Computed values

Crystal & Symmetry & Method & Drude plasma frequency [eV] & rms band velocity at the Fermi level [×10⁵ m/s] & ρλ [×10⁻¹⁶ Ω m²] & Lowest plasma frequency ω$_{p}$ [eV] & Drude plasma energy (maximum over directions) [eV] & Resistivity scaling figure of merit ρλ for the best axis [×10⁻¹⁶ Ω m²] \\
\hline
La2CuAg & Amm2 & r²SCAN & 3.44 & 3.82 & 17.1 & 3.14 & 3.71 & 15.5 \\